Simulation summary

Within PBEsol, ZrGe in Fm-3m is found to have a B0 of 120 GPa.
Fe₃Ga₂Mn₃ in Pmmm was studied in r²SCAN, where its B0 equals 121 GPa.